Pt2CuAl in P2/m, +2% uniaxial strain along [001] by DFT-r2SCAN → longest Pt bond length in the first coordination shell 2.841 angstrom, mean transverse normal strain -0.726 %
Fe2Mn3Pt2Ni in Pmm2, orthorhombic, (001)-plane biaxial strain: +3% by DFT-PBEsol → longest Pt bond length in the first coordination shell 3.025 angstrom, lattice strain perpendicular to the (001) planes -4.389 %